DFT results

compound	space group	case	method	mean density of states in a window of roughly ±0.2 eV centred on E$_{F}$ [states/eV per atom]	⟨v$_{F}$⟩ [10⁵ m/s]	largest atomic spin magnetic moment [μ_B]
TaIrNi2	P4/mmm	on the lattice of TaCoNi2	AM05	0.253	3.213	0.000